CsCl-type CoSi in Pm-3m
functional: r²SCAN + SOC
m_orb(Co) for M ∥ a: 0.016 μB
m_orb(Si) for M ∥ a: 0.003 μB

Ir6FeMn in #123
functional: r²SCAN + SOC
orbital moment μ_L of Mn for spins parallel to the c axis: 0.067 μB
m_orb(Mn) for M ∥ a: 0.069 μB